When LaPt2Sn in P63/mmc is calculated with r2SCAN, the imaginary dielectric function ε2 (interband only) at 0.5 eV is 59, the imaginary dielectric function ε2 (interband only) at 0.75 eV is 27, the imaginary dielectric function ε2 (interband only) at 1 eV is 19, the imaginary dielectric function ε2 (interband only) at 1.25 eV is 12, the imaginary dielectric function ε2 (interband only) at 1.5 eV is 9.5 and the imaginary dielectric function ε2 (interband only) at 2 eV is 8.1.

We ran PBEsol on ZnHfN2 in I-42d and found that its elastic stiffness constant C33 is 221.3 GPa, its elastic stiffness constant C44 is 68.56 GPa, its Poisson's ratio (Hill) is 0.360, its vL (polycrystal) is 5.060 km/s, its transverse sound velocity vt of the polycrystalline aggregate is 2.368 km/s and its elastic Debye temperature θD is 334.6 K.

When LuZr2NbO8 in I-4 is calculated with PBEsol, the lowest Γ-point phonon frequency excluding acoustic modes (imaginary reported as negative) is 105.7 cm-1, the ε∞ (isotropic average) is 5.459, the orientationally averaged refractive index in the long-wavelength limit is 2.337 and the signed birefringence (nε − nω) is -0.069.

We ran r2SCAN on Ti4AlSb in C2/m and found that its volume per atom is 17 Å^3/atom.

Experiment gives Cs2Zn(SO4)2·6H2O (P21/c) a density of 2.8753 g/cm³ (293 K). We ran r2SCAN on Tutton salt Cs2Zn(SO4)2·6H2O and found that its energy above the ground-state hull is 0.0 meV atom⁻¹, its crystal binding energy relative to isolated atoms is 3.86 eV per atom and its crystal density is 2.90 g/cm3.

When Ba3Pd2Zn4 in C2/m is calculated with r2SCAN, the R(450 nm) is 47 %, the R(550 nm) is 57 %, the R(633 nm) is 59 % and the R(650 nm) is 59 %.

When BiMgF5 in C2/c is calculated with r2SCAN, the bulk modulus divided by modulus of rigidity is 2.62, the longitudinal sound velocity is 4.70 km/s, the transverse speed of sound is 2.36 km/s, the average acoustic velocity is 2.65 km/s, the ΘD is 320 K and the theoretical minimum κL is 0.86 W/(m·K).

When Mg2Cd2Hg2TeS5 in C2 (uniaxially strained by -1.5% along [010]) is calculated with PBEsol, the volume per atom is 26 Å^3/atom.

We ran r2SCAN shifted to the HSE06 gap with spin–orbit coupling on LaBiF6 in Amm2 and found that its refractive index at 589 nm for light polarized along a is 1.78, its index of refraction for b-polarized light (589 nm) is 1.79 and its refractive index along the c axis at 589 nm is 1.75.

When Rb4CoBr6 in Cc is calculated with r2SCAN+U+rVV10, the volume per atom is 37 Å^3/atom.

We ran r2SCAN on Rb3La2YO6 in C2/m and found that its n(Rb 4p) per atom summed over filled states is 5.9, its occupied Rb 4p band center relative to the valence band maximum is -10.09 eV, its n(La 5d) per atom summed over filled states is 1.2, its occupied La 5d band center relative to the valence band maximum is -1.50 eV, its n(La 4f) per atom summed over filled states is 0.2 and its occupied La 4f band center relative to the valence band maximum is -0.61 eV.

We ran HSE06 on the (110) surface of BaMg2Si2O7 in C2/c (ending in half a plane of O over O, from the bulk band edges) and found that its CBM depth below vacuum is 1.5 eV.